DFT results

Crystal & Space group & System & Method & Remark & Result \\
\hline
tetragonal WMnIr$_{2}$ & P4/mmm & - & r²SCAN with spin–orbit coupling & - & spin magnetization 0.33 T \\
Cr2(CN2)3 & R-3c & at 600 K & r2SCAN & - & frequency below which phonons contribute 50% of κ$_{L}$ 101 cm⁻¹ \\
ZnTe/InAs$_{1-x}$P$_{x}$ (x = 0.3125) heterostructure on a (110) GaSb substrate & - & - & HSE06 with spin–orbit coupling & this method failed a lab check: barrier for electrons & conduction-band offset (InAs$_{0.6875}$P$_{0.3125}$ minus ZnTe) -1.496 eV \\
Ni$_{3}$Se$_{2}$(10$\bar{1}$1)/PbSe(100) & - & - & r²SCAN+rVV10 & - & shortest interfacial contact distance 2.46 Å \\